First-principles data

- neodymium iron cobalt silicide Nd2Fe3CoSi4 (C222), double counting: fixed, bands: r2scan, kelvin: 600: r²SCAN+DMFT at 600 K with a fixed double counting (remark: 4f levels left out) magnetic-ion contribution to the states at the poorer edge of the DMFT gap (0 if there is no gap or a wide band sets it) 0.00 %
- Zr2SiAsTe2 (P-4m2): r²SCAN+rVV10 E_f -1.0 eV per atom
- BaW2TeO9 (P21), Ba-site La: HSE06 (remark: further charges may be stable) (+/0) CTL above the VBM 3.89 eV, (+/0) CTL below the CBM 0.72 eV
- lanthanum zinc aluminum selenide La3ZnAlSe7 (P63): r²SCAN+rVV10 hole effective mass m_h* in the (001) plane 1.7 mₑ, m_h* (∥ c) 0.57 mₑ
- ZrSiC2 (R3m): SCAN+rVV10 CBM effective mass 0.51 mₑ
- Ba3AmTa2O9 (P-3m1): r2SCAN worst-axis resistivity scaling figure of merit ρ_0 × λ 168 ×10⁻¹⁶ Ω m², degree of spin polarization of the current 100 %
- Sc-In-Sn compound ScInSn (Cmcm): r2SCAN spectral width of the indefinite-permittivity range 0.00 eV, mean interband ε″ (800–2500 nm) 39
- La-Ag-Zn compound LaAg2Zn2 (I4/mmm): r2SCAN imaginary part of the interband dielectric function at 3 eV 4.8, imaginary part of the interband dielectric function at 5 eV 6.1
- β-TeO3 (01-12) with a hexagonal GaN (10-10) overlayer: r²SCAN+rVV10 W_sep 1.84 J/m2, d_min (film–substrate) 1.80 Å, potential step due to the interface dipole -2.96 eV
- Ni2IO6 (Pnnm): r²SCAN+U theoretical density 5.78 g/cm³, decomposition energy (negative if stable) 8 meV per atom, density of states at the Fermi energy 0.23 per eV per atom
- copper platinum sulfide CuPt2S4 (P2/m): r2SCAN theoretical min. direct gap (incl. SOC) 0.72 eV
- Cu2ZrTeSeS (C2/m): r²SCAN + SOC (remark: The undoped crystal's own electrons and holes change the coefficient by 10 μV/K or more up to 10¹⁹ per cm³ at 600 K and up to 10¹⁹ at 900 K, and the second set's often at heavier doping and lower temperature too. Those values hang on the gap, and on giving electrons and holes the same relaxation time. r2SCAN usually makes a gap too narrow. HSE06 gives these bands a gap of 0.70 eV) n_i at room temperature 6.6e+16 per cm³, n_i at 600 K 3.1e+18 per cm³, n_i at 900 K 1.5e+19 per cm³
- Bi3S3O2 (I4/mmm), +2.4% biaxial strain parallel to (001): r²SCAN+D4 strain energy per atom 14.22 meV per atom, mean in-plane stress σ_∥ (positive = tensile) 4.448 GPa
- ZnIn2As2Te(011) surface (Imm2): r2SCAN (remark: may be polar) specific surface energy 0.6 J/m2
- CoNi2Sn4 (C2/m), (110) surface, 7.6 Å film: HSE03 electronic DOS in a window of about ±0.2 eV centered on the Fermi energy 0.555 states/eV per atom
- Pb6SSe4Te (P3m1): HSE06 volume per atom 30 Å³ per atom